DFT results

Within PET-OMAD-S (machine-learned potential), Cd2ZnMg3S4Se2 (space group P1) is found to have a unit cell volume (Z = 1) of 284.4 Å³.